DFT results

- intermetallic Pt3CuAl(100) slab in Cmmm, sites: 2: RPA, on RPBE's structures adsorption energy of CO in the random phase approximation -1.40 eV